EuZnSbF (P4/nmm, #129)
functional: r2SCAN+rVV10
formation energy: -1.94 eV atom⁻¹

NbS2ICl (Cm, #8)
functional: r2SCAN+rVV10
mass density: 4.12 g/cm³
energy above the lowest-energy combination of other phases: 28 meV atom⁻¹
atomization energy per atom: 4.14 eV atom⁻¹

mullite-type Bi2Al4O9
functional: r²SCAN
calculated electronic band gap: 3.31 eV

CoPdNi (P3m1, #156)
functional: PBEsol
compression modulus: 216 GPa

BaMn2H6 (P6/mmm, #191)
functional: r²SCAN
site magnetic moment (max.): 3.03 Bohr magnetons
spontaneous magnetization: 0.00 T
Fermi-level spin polarization magnitude: 0.0 %
lowest energy among non-FM spin configurations, referenced to FM: -15 meV per magnetic atom

hafnium germanate (I4_1md, #109)
functional: PET-OMAD-S (machine-learned potential)
polycrystalline shear wave velocity: 3.492 km s⁻¹
Debye temperature from elastic constants: 523.1 K

Li2Sr2As2Te (R-3m, #166), gap: HSE06, wavelength: 589, thickness: 500
functional: PBE with independent particles and HSE06's gap, where absorption reaches 1 per μm
E(α = 1 μm⁻¹): 0.89 eV

barium zirconium selenide (R-3, #148)
functional: r2SCAN+rVV10
formation energy: -1.87 eV atom⁻¹